First-principles data

| compound | space group | method | M$_{tot}$ per f.u. [μB] |
|---|---|---|---|
| Pd$_{2}$Ag | #71 | DFT-r2SCAN | 0.00 |